Crystal  Symmetry  Method  Remark  Result
rhombohedral Zn2BiSbO6  R-3  HSE  -  cell volume V (hexagonal axes, 30 atoms) 392.8 Å³
cubic K2WCl6 (potassium hexachlorotungstate(IV))  Fm-3m  GGA-PBEsol  -  unit cell volume 901.4 Å³; number of atoms in the cell 36; volume per atom 25.04 Å³
monoclinic TlCu7O4  P2/m  MACE-MPA-0+D3(BJ) (machine-learned potential)  -  cell volume 169.3 Å³; number of formula units Z 1
tetragonal TaTiRh2  P4/mmm  TM  -  volume of the unit cell 61.45 Å³; number of formula units Z 1
triclinic ZnV2O6 (zinc metavanadate)  P-1  r²SCAN  -  unit-cell volume 437.8 Å³; number of formula units Z 2
Mg3Cd2ZnSe6  P-4m2  DFT-LDA  -  conventional cell volume 309.3 Å³; number of formula units Z 1; volume per atom 25.77 Å³
rhombohedral NaNbN2  R-3m  r²SCAN  -  unit cell volume (hexagonal axes, Z = 3) 142.9 Å³
Hf2CH2  P-3m1  r²SCAN  -  volume of the unit cell 50.80 Å³; number of formula units Z 1; volume per atom 10.16 Å³
Tl4SnTe3  I4/mcm  r²SCAN  -  volume of the conventional unit cell (Z = 4) 1049 Å³
orthorhombic SrCaSb  Pnma  r2SCAN+rVV10  -  conventional cell volume (Z = 4) 402.7 Å³
YCr3Ti4O12  Im-3  r2SCAN+U  -  volume of the conventional unit cell 420.4 Å³; number of formula units Z 2; volume per atom 10.51 Å³
rhombohedral Ba3Ho4O9  R32  r²SCAN  -  unit-cell volume (hexagonal axes) 804.5 Å³; number of atoms in the cell 48; volume per atom 16.76 Å³
rhombohedral AgAl4  R-3m  GGA-PBEsol  -  unit cell volume (hexagonal axes) 243.4 Å³; number of formula units Z 3
orthorhombic MnCoPtNi  Imma  MACE-MPA-0 (machine-learned potential)  -  unit-cell volume 207.2 Å³; number of atoms in the cell 16
triclinic C7H5NO5  P-1  r2SCAN+D4  -  unit cell volume 347.3 Å³; number of atoms in the cell 36
cubic Ba2SrMoO6  Fm-3m  GGA-PBE  -  unit cell volume 648.8 Å³; number of atoms in the cell 40
Ce2PuN3  Immm  r²SCAN  -  cell volume (12 atoms) 191.3 Å³
cubic Y2Ni6B  Fm-3m  HSE  -  unit cell volume (Z = 4) 469.2 Å³
trigonal KTlCaBr6  P-31c  r2SCAN+rVV10  -  cell volume (18 atoms) 630.0 Å³
tetragonal Ru4FeAl5  P4/mmm  r²SCAN  doubtful  volume of the conventional unit cell 132.0 Å³; number of atoms in the cell 10; volume per atom 13.20 Å³
schreibersite (triiron phosphide)  -  vdW-DF3-opt2  -  unit-cell volume 349.4 Å³; number of formula units Z 8
tetragonal PtZn2  I4/mmm  GGA-PBEsol  -  cell volume 85.17 Å³; number of atoms in the cell 6
B2SeS  R3m  r2SCAN+rVV10  -  conventional cell volume (hexagonal axes) 180.0 Å³; number of atoms in the cell 12
orthorhombic AgBiSCl2  Cmcm  GGA-PBEsol  -  unit cell volume (Z = 4) 465.3 Å³; volume per atom 23.27 Å³